Calculated properties

- Ag<sub>2</sub>GeS<sub>3</sub> (Cmc2<sub>1</sub>, no. 36): DFT-r2SCAN (remark: signs depend on the cell's orientation) Pockels tensor component r<sub>51</sub> (electronic part) 2.25 pm/V, Pockels tensor component r<sub>33</sub> (electronic part) -1.75 pm/V, Pockels tensor component r<sub>13</sub> (electronic part) 2.51 pm/V, Pockels tensor component r<sub>23</sub> (electronic part) 2.31 pm/V, Pockels tensor component r<sub>42</sub> (electronic part) 2.14 pm/V
- chalcopyrite BeGeAs<sub>2</sub>: DFT-r2SCAN (remark: signs depend on the cell's orientation) Pockels tensor component r<sub>63</sub> (electronic part) -1.72 pm/V, Pockels tensor component r<sub>41</sub> (electronic part) -1.74 pm/V
- SrAgInF6 (P42nm): DFT-r2SCAN (remark: signs depend on the cell's orientation) Pockels tensor component r<sub>13</sub> (electronic part) 0.54 pm/V, Pockels tensor component r<sub>33</sub> (electronic part) -0.06 pm/V, Pockels tensor component r<sub>51</sub> (electronic part) 0.52 pm/V
- La<sub>3</sub>Y<sub>13</sub>O<sub>24</sub> (P1, no. 1): DFT-r2SCAN (remark: signs depend on the cell's orientation) Pockels tensor component r<sub>32</sub> (electronic part) 0.02 pm/V, Pockels tensor component r<sub>13</sub> (electronic part) -0.01 pm/V, Pockels tensor component r<sub>21</sub> (electronic part) 0.06 pm/V, Pockels tensor component r<sub>62</sub> (electronic part) 0.06 pm/V, Pockels tensor component r<sub>31</sub> (electronic part) 0.01 pm/V, Pockels tensor component r<sub>11</sub> (electronic part) -0.09 pm/V
- LaNiBi (F-43m): DFT-r2SCAN (remark: signs depend on the cell's orientation) Pockels tensor component r<sub>41</sub> (electronic part) 3.98 pm/V
- BaSr<sub>2</sub>CaSb<sub>2</sub>O (I4mm, no. 107): r2SCAN and r2SCAN+rVV10 (remark: signs depend on the cell's orientation) Pockels tensor component r<sub>33</sub> (electronic part) 1.28 pm/V, Pockels tensor component r<sub>13</sub> (electronic part) -0.80 pm/V, Pockels tensor component r<sub>51</sub> (electronic part) -0.85 pm/V